Simulation summary

Mg4SSeTe2 (space group Amm2, no. 38) by r2SCAN -> wavenumber of the lowest-lying optical phonon at the Brillouin zone centre (negative if imaginary) 42.98 1/cm
Cs3TeO4H (space group P-43m, no. 215) by AM05 -> wavenumber of the lowest-lying optical phonon at the Brillouin zone centre (negative if imaginary) 36.91 1/cm, ne − no 0.000
Ba4SrAu2S7O (space group Cm) by HSE06 -> wavenumber of the lowest-lying optical phonon at the Brillouin zone centre (negative if imaginary) 36.68 1/cm
Co3NiAl4 (space group Im-3m) by PBEsol -> wavenumber of the lowest-lying optical phonon at the Brillouin zone centre (negative if imaginary) 158.2 1/cm
BaBiSbO6 (space group P312) by r2SCAN+D3(BJ)-ATM -> wavenumber of the lowest-lying optical phonon at the Brillouin zone centre (negative if imaginary) 91.28 1/cm, average electronic part of the relative permittivity 3.635, polarization-averaged long-wavelength refractive index 1.907, ne − no -0.226
Ag2GeS3 (space group Cc, no. 9), -1% biaxial strain parallel to (010) by PBEsol -> wavenumber of the lowest-lying optical phonon at the Brillouin zone centre (negative if imaginary) 21.17 1/cm
Zn2Mg2SeTe3 (space group P-4m2, no. 115) by PBEsol -> wavenumber of the lowest-lying optical phonon at the Brillouin zone centre (negative if imaginary) 36.54 1/cm, average electronic part of the relative permittivity 6.868, polarization-averaged long-wavelength refractive index 2.621
Cr5Ge3C (space group P6_3/mcm, no. 193) by PET-OMat-S (machine-learned potential) -> wavenumber of the lowest-lying optical phonon at the Brillouin zone centre (negative if imaginary) 121.7 1/cm
CuO (space group P42/mmc), -2.4% uniaxial strain along [100], other dimensions held by HSE06 -> wavenumber of the lowest-lying optical phonon at the Brillouin zone centre (negative if imaginary) 168.2 1/cm
AlCuPtNi (space group Pmmm, no. 47), using the AgPtCuAl cell parameters by PBEsol -> wavenumber of the lowest-lying optical phonon at the Brillouin zone centre (negative if imaginary) 92.15 1/cm
Ta4NbTi (space group F-43m, no. 216), using the TiNbCr4 cell parameters by r2SCAN -> wavenumber of the lowest-lying optical phonon at the Brillouin zone centre (negative if imaginary) 52.55 1/cm
GaB2P3 (space group Imm2, no. 44) by LDA -> wavenumber of the lowest-lying optical phonon at the Brillouin zone centre (negative if imaginary) 140.0 1/cm
CsHF (space group C2/m), -1.5% uniaxial strain along [100] by PBEsol -> wavenumber of the lowest-lying optical phonon at the Brillouin zone centre (negative if imaginary) 35.00 1/cm, average electronic part of the relative permittivity 2.206, polarization-averaged long-wavelength refractive index 1.485
silver tungsten sulfide (Ag2WS4) (space group I-42m, no. 121), uniaxial strain ε = +1% along [100] by r2SCAN+rVV10 -> wavenumber of the lowest-lying optical phonon at the Brillouin zone centre (negative if imaginary) 47.44 1/cm
Ta5Sc (space group P-62m, no. 189) by PBEsol -> wavenumber of the lowest-lying optical phonon at the Brillouin zone centre (negative if imaginary) -50.43 1/cm
Cd3SeTe2 (space group P-4m2, no. 115) by r2SCAN -> wavenumber of the lowest-lying optical phonon at the Brillouin zone centre (negative if imaginary) 26.99 1/cm, lattice thermal conductivity at 300 K, averaged over x, y and z 4.121 W m⁻¹ K⁻¹, basal-plane (⊥ c) lattice thermal conductivity at T = 300 K 4.333 W m⁻¹ K⁻¹, c-axis component of the lattice thermal conductivity tensor at 300 K 3.696 W m⁻¹ K⁻¹, average κL at 300 K (isotopically pure) 4.175 W m⁻¹ K⁻¹
Zn2Cd3STe4 (space group Cm, no. 8), -1.2% biaxial strain parallel to (010) by PBEsol -> wavenumber of the lowest-lying optical phonon at the Brillouin zone centre (negative if imaginary) 30.71 1/cm
Ir4Ti3HfY2 (space group C222, no. 21), uniaxial strain ε = +1.6% along [100] by PBEsol -> wavenumber of the lowest-lying optical phonon at the Brillouin zone centre (negative if imaginary) 62.81 1/cm
Mg3Sn3S5Te (space group P3m1, no. 156) by PBEsol -> wavenumber of the lowest-lying optical phonon at the Brillouin zone centre (negative if imaginary) -27.93 1/cm
stannite CdCu2SiTe4 (space group I-42m, no. 121), +1% biaxial strain parallel to (001) by PET-OMAD-S (machine-learned potential) -> wavenumber of the lowest-lying optical phonon at the Brillouin zone centre (negative if imaginary) 41.50 1/cm
AgK5O2Po (space group P4/mmm, no. 123) by PBEsol -> wavenumber of the lowest-lying optical phonon at the Brillouin zone centre (negative if imaginary) 57.64 1/cm, average electronic part of the relative permittivity 3.669, polarization-averaged long-wavelength refractive index 1.915
Ba4O3 (space group P-43m, no. 215), +1.2% biaxial strain parallel to (111) by HSE06 -> wavenumber of the lowest-lying optical phonon at the Brillouin zone centre (negative if imaginary) 78.59 1/cm
BaRuPtO6 (space group P312) by PBEsol -> wavenumber of the lowest-lying optical phonon at the Brillouin zone centre (negative if imaginary) 88.45 1/cm
PtSnS2Te2 (space group P3m1, no. 156), +2% equibiaxial strain in (0001), other strain components zero by rVV10 (remark: doubtful: it relaxed to a cell whose proportions differ from the given one's by over 8%) -> wavenumber of the lowest-lying optical phonon at the Brillouin zone centre (negative if imaginary) 22.19 1/cm
Hg4CdMgTe6 (space group P3m1, no. 156), +0.5% biaxial strain parallel to (0001) by r2SCAN -> wavenumber of the lowest-lying optical phonon at the Brillouin zone centre (negative if imaginary) 14.97 1/cm
Ga2AgLiS4 (space group I-42m, no. 121) by SevenNet-l3i5 (machine-learned potential) -> wavenumber of the lowest-lying optical phonon at the Brillouin zone centre (negative if imaginary) 62.15 1/cm
Pd5ScP (space group P4/mmm, no. 123) by SevenNet-l3i5 (machine-learned potential) -> wavenumber of the lowest-lying optical phonon at the Brillouin zone centre (negative if imaginary) 83.13 1/cm
Cu2CdPbSe2Te2 (space group Fmm2), at 2 GPa by LDA -> wavenumber of the lowest-lying optical phonon at the Brillouin zone centre (negative if imaginary) 39.08 1/cm
Pb4SSe2Te (space group P4/mmm, no. 123) by PET-MAD-S 1.6 (machine-learned potential) -> wavenumber of the lowest-lying optical phonon at the Brillouin zone centre (negative if imaginary) -68.91 1/cm
Co2Ca2BSi (space group Immm, no. 71) by PET-OMAD-S (machine-learned potential) -> wavenumber of the lowest-lying optical phonon at the Brillouin zone centre (negative if imaginary) 46.02 1/cm
SnGe3Si8 (space group P3m1, no. 156) by r2SCAN -> wavenumber of the lowest-lying optical phonon at the Brillouin zone centre (negative if imaginary) 50.84 1/cm, lattice thermal conductivity at 300 K, averaged over x, y and z 47.68 W m⁻¹ K⁻¹, basal-plane (⊥ c) lattice thermal conductivity at T = 300 K 59.49 W m⁻¹ K⁻¹, average κL at 300 K (isotopically pure) 56.67 W m⁻¹ K⁻¹
open-framework silicon (Si24), +1% equibiaxial strain in (010), other strain components zero by r2SCAN -> wavenumber of the lowest-lying optical phonon at the Brillouin zone centre (negative if imaginary) 62.03 1/cm